Calculated properties

crystal  space group  system  theory  remark  result
ordered Sr0.5Ca0.5MoO4  I-4m2  neutral O monovacancy (VO) (site 2 of 2), vs. pure elements, 36 atoms/cell  LDA  doubtful: it includes the strain energy of another functional's geometry  formation enthalpy 5.56 eV
MgIn2  Cmmm  -  rev-vdW-DF2  -  theoretical band gap 0.00 eV